{"compound": "CsFe(HPO4)F2", "space_group": "C2221, No. 20", "method": "r2SCAN+U and HSE06", "maximum e31,f of a clamped film [C/m²]": 0.06, "energy harvesting figure of merit in the optimum orientation [GPa]": 0.05}